Computed values

r2SCAN predicts that Ba3Ir on amorphous HfO2 (remark: a learned potential made the glass) has a work function of the separated electrode of 2.310 eV.

r2SCAN+rVV10 gives MgZrSnO4 (P21/c) a mass density of 5.46 g/cm³, a formation energy with respect to competing phases of 93 meV per atom and an atomization energy per atom of 6.06 eV per atom.

PBEsol gives Sc2TiIr5B2 (P4/mbm) a net spin moment of 0.0 Bohr magnetons per atom.

r2SCAN gives the LaIr2B2 (110) surface (Fddd) a surface formation energy of 1.5 J/m².

r2SCAN predicts that Mg2Ir2Si (P4/mbm) has a 5d orbital population per Ir atom (occupied states) of 8.4, a band center ε_5d − EF of occupied Ir states of -3.63 eV, a 3p orbital population per Si atom (occupied states) of 3.1 and a band center ε_3p − EF of occupied Si states of -5.04 eV.

DD-RSH-CAM predicts that the point defect Sr(Si) in alpha-Si3N4 (P31c) (site 6c at 0.08 0.51 0) has a (-/2-) CTL above the VBM of 3.68 eV and a (-/2-) CTL below the CBM of 3.62 eV.

r2SCAN predicts that Y2In3Al3 (Pmmm) has an energy width ΔE of the hyperbolic window of 0.00 eV and an average imaginary part of the interband relative permittivity (800–2500 nm) of 21.

r2SCAN predicts that HfZr4N5 (I4/m) has an atomic volume of 12 Å³ per atom.

PBE0 gives a nearest-neighbor V(O)–Sr(Hf) pair in ferroelectric orthorhombic HfO2 an E_bind for Sr(Hf)^{2-} + V(O)^{2+} -> (Sr(Hf)–V(O))^{0} (positive if bound) of 1.96 eV, an E_bind for Sr(Hf)^{2-} + V(O)^{+} -> (Sr(Hf)–V(O))^{-} (positive if bound) of 1.40 eV, an E_bind for Sr(Hf)^{2-} + V(O)^{0} -> (Sr(Hf)–V(O))^{2-} (positive if bound) of 0.37 eV and an E_bind for Sr(Hf)^{2-} + V(O)^{2-} -> (Sr(Hf)–V(O))^{4-} (positive if bound) of 0.07 eV.

r2SCAN+rVV10 gives a-Sn15As50Te35 (at.%) (remark: a learned potential made the glass) a ρ of 5.54 g/cm³.

r2SCAN predicts that Cd5STe4 (Imm2) has an atomic volume of 33 Å³ per atom.

r2SCAN predicts that Rh7Te (Fm-3m) has an incompressibility of 249 GPa.

HSE06 gives LaSe2 (C2/m) an atomic volume of 30 Å³ per atom.

r2SCAN shifted to the HSE06 gap gives Na2GeTeO6 (P-31c) a long-wavelength refractive index of 1.75, an electronic dielectric constant of 3.08, an optical constant n at 589 nm of 1.78, a static electronic birefringence of 0.063, a birefringence (λ = 589 nm) of 0.068 and a Vd of 46.

OFR2 predicts that SbRh3 (Pm-3m) has a computed band gap Eg of 0.0 eV.

r2SCAN+rVV10 predicts that a-Ta2O5–Nb2O5 (53 mol% Ta2O5, 47 mol% Nb2O5) (remark: a learned potential made the glass; the cells have voids) has a harmonic cV at 500 K of 0.427 J/(g K) and a harmonic cV at 600 K of 0.443 J/(g K).